First-principles data

Task: estimate the GGA-PBEsol result for NaSbTeO6 in P312, no. 149 (temperature: 300).
Answer: lattice thermal conductivity in its best direction at 300 K by the Boltzmann equation in PBEsol 13.37 W/(m K), lattice thermal conductivity in its worst direction at 300 K by the Boltzmann equation in PBEsol 1.52 W/(m K), ratio of the best direction's lattice thermal conductivity to the worst's at 300 K by the Boltzmann equation in PBEsol 8.81, mean lattice thermal conductivity with one isotope of each element at 300 K by the Boltzmann equation in PBEsol 9.53 W/(m K), mean width of the phonons, as a share of their frequency, at 300 K by the Boltzmann equation in PBEsol 1.7 % and share of the lattice thermal conductivity that is tunnelling between modes at 300 K by the Boltzmann equation in PBEsol 2 %